GaPbInF6 (P312), in the InCdGaF6 lattice by SOGGA11-X → calculated E_gap 5.31 eV